crystal  symmetry  method  result
Mg  Im-3m  PBE+D3(BJ)  unit cell volume (2 atoms) 44.83 Å³; volume per atom 22.41 Å³
calcium nitride hydride  Fd-3m, cubic  DFT-r2SCAN  unit cell volume (64 atoms) 1018 Å³; volume per atom 15.91 Å³
Ba2NaRuO6  Fm-3m, cubic  DFT-PBEsol  unit cell volume 548.7 Å³; number of atoms in the cell 40; volume per atom 13.72 Å³
SnSi2O6  C222, orthorhombic  DFT-PBEsol  unit cell volume (Z = 2) 291.7 Å³
orthorhombic sodium fluoroborate  -  DFT-PBE  unit cell volume 307.7 Å³; number of formula units Z 4
Au2HfAl  Fm-3m, cubic  optB88-vdW  unit cell volume 289.0 Å³; number of atoms in the cell 16
NiAsP  Cc, monoclinic  DFT-r2SCAN  unit cell volume 194.3 Å³; number of atoms in the cell 12
SbAuF6  R-3, rhombohedral  DFT-PBEsol  unit cell volume (hexagonal axes, 24 atoms) 396.2 Å³